First-principles data

Task: estimate the DFT-r2SCAN result for Ta2Al2Mg4SeN7 (Cc) (pair arrangement: intermediate).
Answer: d_min(Se–Se) 4.834 Å